DFT results

Calculations on monoclinic YMg14Zr (Pm) with r²SCAN yield an electrons per atom (filled shells, Y 4d) of 2.9, a band centre from the Fermi level (filled shells, Y 4d) of -1.33 eV, an electrons per atom (filled shells, Zr 4d) of 3.7 and a band centre from the Fermi level (filled shells, Zr 4d) of -1.14 eV. With r²SCAN, we obtain for monoclinic Pt4Zn5Ga2 (P2/m) an electrons per atom (filled shells, Ga 4p) of 2.3 and a band centre from the Fermi level (filled shells, Ga 4p) of -4.27 eV. Calculations on monoclinic K2Na2CeO4 (C2/m) with r²SCAN yield an electrons per atom (filled shells, K 3p) of 6.0, a band centre from the valence band top (filled shells, K 3p) of -12.45 eV, an electrons per atom (filled shells, Ce 5d) of 1.5, a band centre from the valence band top (filled shells, Ce 5d) of -1.66 eV, an electrons per atom (filled shells, Ce 4f) of 0.9 and a band centre from the valence band top (filled shells, Ce 4f) of -0.52 eV. With r2SCAN+U, we obtain for NaFeInF6 (P42nm) an electrons per atom (filled shells, F 2p) of 5.7 and a band centre from the valence band top (filled shells, F 2p) of -4.98 eV. Calculations on orthorhombic ordered V3W0.5Mo0.5 (Amm2) with r²SCAN yield an electrons per atom (filled shells, V 3d) of 3.9, a band centre from the Fermi level (filled shells, V 3d) of -1.51 eV, an electrons per atom (filled shells, W 5d) of 5.1, a band centre from the Fermi level (filled shells, W 5d) of -2.20 eV, an electrons per atom (filled shells, Mo 4d) of 5.5 and a band centre from the Fermi level (filled shells, Mo 4d) of -2.18 eV. Calculations on trigonal Fr2Al2Sb2O7 (P-3m1) with r²SCAN yield an electrons per atom (filled shells, Al 3p) of 0.7, a band centre from the valence band top (filled shells, Al 3p) of -3.08 eV, an electrons per atom (filled shells, Sb 5s) of 1.4, a band centre from the valence band top (filled shells, Sb 5s) of -5.56 eV, an electrons per atom (filled shells, Sb 5p) of 1.6 and a band centre from the valence band top (filled shells, Sb 5p) of -2.72 eV. With r2SCAN+rVV10, we obtain for monoclinic Rb2KPbCl6 (P21/c) an electrons per atom (filled shells, Pb 6p) of 1.5, an electrons per atom (filled shells, Cl 3p) of 5.6 and a band centre from the valence band top (filled shells, Cl 3p) of -1.97 eV. Calculations on monoclinic Sc(OH)2Cl (P21/m) with r2SCAN+rVV10 yield an electrons per atom (filled shells, Cl 3p) of 5.5 and a band centre from the valence band top (filled shells, Cl 3p) of -1.55 eV. Calculations on rhombohedral Rb5Pa3Te8 (R-3m) with r2SCAN+rVV10 yield an electrons per atom (filled shells, Rb 4p) of 6.0, a band centre from the valence band top (filled shells, Rb 4p) of -12.20 eV, an electrons per atom (filled shells, Pa 6d) of 2.3, an electrons per atom (filled shells, Pa 5f) of 1.9, a band centre from the valence band top (filled shells, Pa 5f) of -0.86 eV and an electrons per atom (filled shells, Te 5s) of 1.7. With r²SCAN, we obtain for Am3O3S (R-3) an electrons per atom (filled shells, Am 6d) of 1.2, a band centre from the Fermi level (filled shells, Am 6d) of -4.20 eV, an electrons per atom (filled shells, Am 5f) of 6.4, a band centre from the Fermi level (filled shells, Am 5f) of -0.78 eV, an electrons per atom (filled shells, O 2p) of 4.7 and a band centre from the Fermi level (filled shells, O 2p) of -4.46 eV. Calculations on tetragonal Ta5Ga2Si (I4/mcm) with r²SCAN yield an electrons per atom (filled shells, Si 3p) of 2.9 and a band centre from the Fermi level (filled shells, Si 3p) of -3.60 eV. Calculations on tetragonal RbLi2AsSe4 (I-42m) with r2SCAN+rVV10 yield an electrons per atom (filled shells, Rb 4p) of 6.0, a band centre from the valence band top (filled shells, Rb 4p) of -9.76 eV, an electrons per atom (filled shells, As 4s) of 1.5, a band centre from the valence band top (filled shells, As 4s) of -12.16 eV, an electrons per atom (filled shells, As 4p) of 2.8 and an electrons per atom (filled shells, Se 4p) of 4.8.